DFT results

* ZrTiGe2 (Pmma): LAK (remark: doubtful) calculated VBM–CBM gap 0.00 eV
* AcCr4Am3O12 (Pm): r2SCAN+U width of the fully spin-polarized energy window below the VBM 0.93 eV, spin splitting between the conduction band edges 1.65 eV
* MgSnF6 (R-3), at 300 K: DFT (r2SCAN) median MFP of heat-carrying phonons 19 nm, median heat-carrier speed 2.7 km/s, median τ of heat-carrying phonons 6.3 ps
* Dy2Te4O11 (C2/c): DFT (r2SCAN) bulk modulus (K) 57.1 GPa
* NbTaW2Si2 (Fmm2): PBEsol+DMFT calculated VBM–CBM gap 0.00 eV
* Ir on an AlGaN$_{2}$ (10$\bar{1}$0) substrate: r2SCAN with HSE06 band edges (remark: this method failed its lab check) n-type SBH 2.34 eV, p-type SBH 1.84 eV
* AuMgSr$_{2}$ (Amm2): DFT (r2SCAN) daylight transmittance of a 10 nm film 52 %, hyperbolic spectral bandwidth Δ(ħω) 0.00 eV, absorptive part ε$_{2}$ of the interband dielectric function averaged from 800 to 2500 nm 38
* PuLi$_{2}$NaCl$_{6}$ (R3): r2SCAN+U μ_0M_s 0.25 T
* W$_{3}$CrS$_{8}$ (P$\bar{6}$m2), calculated at 600 K: r2SCAN+rVV10 (remark: metallic, and in good metals electrons carry most of the heat; the lattice part leaves out scattering by electrons, so may be too high) intragranular κ$_{lat}$ along the a axis (grain size 100 nm) 32 W/mK, intragrain lattice thermal conductivity along b for a grain size of 100 nm 32 W/mK, c-axis κ$_{ph}$ within one 100 nm crystallite 0.31 W/mK
* ScHf2Fe9 (R-3m): DFT (r2SCAN) formation enthalpy -0.14 eV/atom
* AlAg$_{6}$Ti (Pmm2): MGGAC magnetic moment per atom 0.11 Bohr magnetons per atom
* Cd2Sn2As3P (C2): r2SCAN+rVV10 bulk elastic modulus 60 GPa
* chalcopyrite InAlAs2 (I-42d): r2SCAN+rVV10 energy spacing of the two uppermost valence bands 0.00 eV
* BeAl$_{2}$O$_{4}$ (100)–Cd (0001) interface: r2SCAN+rVV10 with HSE06 band edges n-type SBH 4.35 eV
* RuTiHf$_{2}$ (P4/mmm): DFT (r2SCAN) position of the reflectivity dip 440 nm, reflectivity at the bottom of the spectral dip 42 %
* ordered W$_{0.25}$Mo$_{0.75}$S$_{2}$ (P$\bar{6}$m2), Mo vacancy, 2h position, fractional coordinates 1/3, 2/3, 0.25: r2SCAN+rVV10 with HSE06 band edges emission linewidth at 300 K for electron capture by the -1 charge state 0.23 eV